{"formula": "ordered W0.5Mo0.5S2", "sg": "Cc, No. 9", "xc": "optB88-vdW", "volume of the conventional unit cell [Å³]": 441.5, "number of atoms in the cell": 24, "volume per atom [Å³]": 18.40}
{"formula": "ordered Na0.75Li0.25F", "sg": "Pm-3m, No. 221", "xc": "SevenNet-0+D3(BJ) (machine-learned potential)", "cell volume (8 atoms) [Å³]": 91.91}